At the GFN1-xTB (tight binding) level, face-centered cubic Pd shows a unit cell volume of 63.32 Å³ and a number of atoms in the cell of 4.

At the DFT (r2SCAN) level, Eu1 O7 P1 S1 in P1, triclinic shows a unit cell volume of 149.5 Å³ and a number of formula units Z of 1.

According to DFT (r2SCAN), thallium calcium oxide (Tl₂Ca₂O₅) in Cmcm, orthorhombic has a unit cell volume of 504.4 Å³ and a number of atoms in the cell of 36.

According to TM, ZrGe in P63/mmc has a unit cell volume of 84.08 Å³ and a number of atoms in the cell of 4.

At the PET-MAD-S 1.6 (machine-learned potential) level, Ga2AlP2As in Pmm2 shows a unit cell volume (Z = 2) of 253.9 Å³ and a volume per atom of 21.16 Å³.

At the SCAN+rVV10 level, orthorhombic CrB shows a unit cell volume (Z = 4) of 65.21 Å³.

According to GFN1-xTB (tight binding), ordered In₀.₂₅Ga₀.₇₅As in Amm2, orthorhombic has a unit cell volume (16 atoms) of 411.4 Å³ and a volume per atom of 25.71 Å³.

According to r2SCAN+SOC, vanadium gallium carbide (V₃GaC₂) in P6₃/mmc, hexagonal has a unit cell volume of 129.9 Å³ and a number of formula units Z of 2.